Simulation summary

Calculations on HfFe4Zr (F-43m) with PET-OMat-S (machine-learned potential) yield a unit cell volume of 341.6 Å³ and a number of formula units Z of 4.